{"compound": "Sc₃As₂Se", "space_group": "P6₃/mmc", "method": "r²SCAN", "cell volume V (Z = 2) [Å³]": 248.1}
{"compound": "CaCu₂Pd₂Zn₂", "space_group": "Imm2", "method": "r²SCAN", "cell volume V [Å³]": 217.7, "number of atoms in the cell": 14, "volume per atom [Å³]": 15.55}
{"compound": "Ag₄TeO₅", "space_group": "P-1", "method": "GGA-PBEsol", "cell volume V (20 atoms) [Å³]": 276.8}
{"compound": "SrPdP", "space_group": "P6₃/mmc", "method": "r²SCAN", "cell volume V (6 atoms) [Å³]": 132.2, "volume per atom [Å³]": 22.04}
{"compound": "ZrCd₇Zn₈Sn₁₆Sb₃₂", "space_group": "P-4", "method": "r²SCAN+rVV10", "cell volume V [Å³]": 2101, "number of formula units Z": 1, "volume per atom [Å³]": 32.83}
{"compound": "defect chalcopyrite zinc gallium telluride", "method": "HSEsol", "cell volume V [Å³]": 415.1, "number of atoms in the cell": 14}
{"compound": "AgGaI₄", "space_group": "I-4", "method": "MACE-MPA-0 (machine-learned potential)", "cell volume V (12 atoms) [Å³]": 541.0}
{"compound": "Y₂ScTe₃", "space_group": "Immm", "method": "r²SCAN+rVV10", "cell volume V (12 atoms) [Å³]": 332.6, "volume per atom [Å³]": 27.72}
{"compound": "Eu₇Er₈NbTe₁₆", "space_group": "R-3m", "method": "r²SCAN+rVV10", "cell volume V (hexagonal axes, Z = 3) [Å³]": 2870}
{"compound": "CeH2Cl", "space_group": "P-3m1", "method": "r²SCAN+rVV10", "cell volume V [Å³]": 132.5, "number of atoms in the cell": 8, "volume per atom [Å³]": 16.56}
{"compound": "gamma-CuTi-type TiAg", "method": "r²SCAN", "cell volume V (Z = 2) [Å³]": 68.52, "volume per atom [Å³]": 17.13}
{"compound": "MoPNSe3", "space_group": "Amm2", "method": "r²SCAN+rVV10", "cell volume V [Å³]": 518.6, "number of formula units Z": 4}
{"compound": "HfZrN₂O", "space_group": "I4mm", "method": "WC", "cell volume V [Å³]": 174.0, "number of formula units Z": 2}
{"compound": "BaCaAg₄Sn₄", "space_group": "Cmmm", "method": "vdW-DF2", "cell volume V [Å³]": 590.6, "number of formula units Z": 2}
{"compound": "Sc₄Ag₂InAl", "space_group": "R-3m", "method": "r²SCAN", "cell volume V (hexagonal axes) [Å³]": 496.0, "number of formula units Z": 3}
{"compound": "antimony pentoxide (Sb₂O₅)", "space_group": "C2/c", "method": "r²SCANh", "cell volume V (Z = 4) [Å³]": 318.9}